Nb3 O24 Sc11 (P1)
functional: r²SCAN shifted to the HSE06 gap
RI (long-wavelength limit): 2.12
high-frequency relative permittivity: 4.51
refractive index at a wavelength of 589 nm: 2.17
static electronic birefringence: 0.044
birefringence Δn at 589 nm: 0.049
Abbe value: 32

Np1 Rb1 Se3 Tl1 (P21/m)
functional: r²SCAN+rVV10 shifted to the HSE06 gap
RI (long-wavelength limit): 2.55
high-frequency relative permittivity: 6.52
refractive index at a wavelength of 589 nm: 2.96
static electronic birefringence: 0.287
birefringence Δn at 589 nm: 0.561
lowest photon energy with direct absorption coefficient α_dir ≥ 1 μm⁻¹: 1.89 eV

paraelectric lithium tantalate
functional: r²SCAN shifted to the HSE06 gap
RI (long-wavelength limit): 2.11
high-frequency relative permittivity: 4.47
refractive index at a wavelength of 589 nm: 2.17
static electronic birefringence: 0.045
birefringence Δn at 589 nm: 0.053
Abbe value: 27
measured: LiTaO3 (R3c): refractive index = 2.1834 (single crystal, at 600 nm), electronic permittivity = 4.73 (single crystal, at 500 nm, in the basal plane, square of index near 500 nm, not long-wavelength limit), size of the birefringence = 0.006 (single crystal, at 589 nm)

Cs2 F4 O1 Ti1 (Cmcm)
functional: r²SCAN shifted to the HSE06 gap
RI (long-wavelength limit): 1.55
high-frequency relative permittivity: 2.41
refractive index at a wavelength of 589 nm: 1.57
static electronic birefringence: 0.093
birefringence Δn at 589 nm: 0.100
Abbe value: 60

Cd1 H4 Rb2 (Pnma)
functional: r²SCAN shifted to the HSE06 gap
RI (long-wavelength limit): 1.72
high-frequency relative permittivity: 2.96
refractive index at a wavelength of 589 nm: 1.77
static electronic birefringence: 0.004
birefringence Δn at 589 nm: 0.005
Abbe value: 22

Ba3 Cu2 Er2 O10 Pt1 (C2/m)
functional: r²SCAN shifted to the HSE06 gap
RI (long-wavelength limit): 2.06
high-frequency relative permittivity: 4.24
refractive index at a wavelength of 589 nm: 2.11
static electronic birefringence: 0.119
birefringence Δn at 589 nm: 0.146
Abbe value: 27

At1 Br7 Cs2 (I4/mmm)
functional: r²SCAN shifted to the HSE06 gap + spin-orbit coupling
RI (long-wavelength limit): 2.38
high-frequency relative permittivity: 5.67
refractive index at a wavelength of 589 nm: 3.57
static electronic birefringence: 0.233
birefringence Δn at 589 nm: 0.594
lowest photon energy with direct absorption coefficient α_dir ≥ 1 μm⁻¹: 2.06 eV

KMg(SO4)2 (P-1)
functional: r²SCAN shifted to the HSE06 gap
RI (long-wavelength limit): 2.50
high-frequency relative permittivity: 6.25
static electronic birefringence: 1.923
birefringence Δn at 589 nm: 1.573
lowest photon energy with direct absorption coefficient α_dir ≥ 1 μm⁻¹: 0.87 eV

LTT La2NiO4
functional: r²SCAN+U shifted to the HSE06 gap
RI (long-wavelength limit): 2.14
high-frequency relative permittivity: 4.56
refractive index at a wavelength of 589 nm: 2.19
static electronic birefringence: 0.063
birefringence Δn at 589 nm: 0.065
Abbe value: 31

Ba1 Cr2 Fe1 O8 (C2/m)
functional: r²SCAN+U shifted to the HSE06 gap
RI (long-wavelength limit): 2.37
high-frequency relative permittivity: 5.59
refractive index at a wavelength of 589 nm: 1.96
static electronic birefringence: 0.491
birefringence Δn at 589 nm: 0.723
lowest photon energy with direct absorption coefficient α_dir ≥ 1 μm⁻¹: 1.18 eV

Fe1 I1 Na2 O6 (P21/c)
functional: r²SCAN shifted to the HSE06 gap
RI (long-wavelength limit): 2.10
high-frequency relative permittivity: 4.39
refractive index at a wavelength of 589 nm: 2.21
static electronic birefringence: 0.038
birefringence Δn at 589 nm: 0.056
Abbe value: 12

C4 Cl4 O2 S1 (C2/c)
functional: r²SCAN+rVV10 shifted to the HSE06 gap
RI (long-wavelength limit): 1.81
high-frequency relative permittivity: 3.29
refractive index at a wavelength of 589 nm: 1.88
static electronic birefringence: 0.348
birefringence Δn at 589 nm: 0.404
Abbe value: 14

Li2 Na3 Np1 O6 (C2/m)
functional: r²SCAN shifted to the HSE06 gap
RI (long-wavelength limit): 1.93
high-frequency relative permittivity: 3.72
refractive index at a wavelength of 589 nm: 1.99
static electronic birefringence: 0.046
birefringence Δn at 589 nm: 0.056
Abbe value: 19

Ag1 Cl6 Sc1 Zn1 (P-31c)
functional: r²SCAN shifted to the HSE06 gap
RI (long-wavelength limit): 1.89
high-frequency relative permittivity: 3.57
refractive index at a wavelength of 589 nm: 1.93
static electronic birefringence: 0.016
birefringence Δn at 589 nm: 0.017
Abbe value: 29

C6 Cr1 Cs1 Mn1 N6 (F-43m)
functional: r²SCAN shifted to the HSE06 gap
RI (long-wavelength limit): 1.60
high-frequency relative permittivity: 2.57
refractive index at a wavelength of 589 nm: 1.63
Abbe value: 31
lowest photon energy with direct absorption coefficient α_dir ≥ 1 μm⁻¹: 4.81 eV
calculated absorption edge offset above E_g: 1.66 eV

Br1 Cl2 Cs1 Pb1 (P4/mbm)
functional: r²SCAN+rVV10 shifted to the HSE06 gap
RI (long-wavelength limit): 1.97
high-frequency relative permittivity: 3.88
refractive index at a wavelength of 589 nm: 2.08
static electronic birefringence: 0.162
birefringence Δn at 589 nm: 0.256
lowest photon energy with direct absorption coefficient α_dir ≥ 1 μm⁻¹: 2.66 eV

Ca1 H2 Sn1 Sr2 (Cmcm)
functional: r²SCAN+rVV10 shifted to the HSE06 gap
RI (long-wavelength limit): 3.34
high-frequency relative permittivity: 11.1
refractive index at a wavelength of 589 nm: 2.82
static electronic birefringence: 0.302
birefringence Δn at 589 nm: 1.232
lowest photon energy with direct absorption coefficient α_dir ≥ 1 μm⁻¹: 0.98 eV

KCdGeBr5 (C2/c)
functional: r²SCAN+rVV10 shifted to the HSE06 gap
RI (long-wavelength limit): 2.03
high-frequency relative permittivity: 4.13
refractive index at a wavelength of 589 nm: 2.14
static electronic birefringence: 0.115
birefringence Δn at 589 nm: 0.173
Abbe value: 11

Bi1 I1 O2 Zn1 (P21/m)
functional: r²SCAN shifted to the HSE06 gap + spin-orbit coupling
RI (long-wavelength limit): 2.29
high-frequency relative permittivity: 5.23
refractive index at a wavelength of 589 nm: 2.42
static electronic birefringence: 0.135
birefringence Δn at 589 nm: 0.165
Abbe value: 12

CuMgMn3O8 (C2/m)
functional: r²SCAN+U shifted to the HSE06 gap
RI (long-wavelength limit): 2.18
high-frequency relative permittivity: 4.74
refractive index at a wavelength of 589 nm: 2.26
static electronic birefringence: 0.199
birefringence Δn at 589 nm: 0.216
Abbe value: 19

GdScO2 (R-3m)
functional: r²SCAN shifted to the HSE06 gap
RI (long-wavelength limit): 3.41
high-frequency relative permittivity: 11.6
refractive index at a wavelength of 589 nm: 2.04
static electronic birefringence: 1.083
birefringence Δn at 589 nm: 0.895
lowest photon energy with direct absorption coefficient α_dir ≥ 1 μm⁻¹: 0.84 eV

Lu2 Pb1 Se4 (Pnma)
functional: r²SCAN+rVV10 shifted to the HSE06 gap
RI (long-wavelength limit): 2.85
high-frequency relative permittivity: 8.12
refractive index at a wavelength of 589 nm: 3.13
static electronic birefringence: 0.022
birefringence Δn at 589 nm: 0.019
lowest photon energy with direct absorption coefficient α_dir ≥ 1 μm⁻¹: 2.93 eV

Ca1 F8 Hg1 Na2 (P2/m)
functional: r²SCAN shifted to the HSE06 gap
RI (long-wavelength limit): 2.28
high-frequency relative permittivity: 5.21
static electronic birefringence: 0.700
birefringence Δn at 589 nm: 1.305
lowest photon energy with direct absorption coefficient α_dir ≥ 1 μm⁻¹: 0.98 eV

Ba3Ir2H12 (P-3m1)
functional: r²SCAN shifted to the HSE06 gap + spin-orbit coupling
RI (long-wavelength limit): 1.99
high-frequency relative permittivity: 3.97
refractive index at a wavelength of 589 nm: 2.04
static electronic birefringence: 0.016
birefringence Δn at 589 nm: 0.017
Abbe value: 26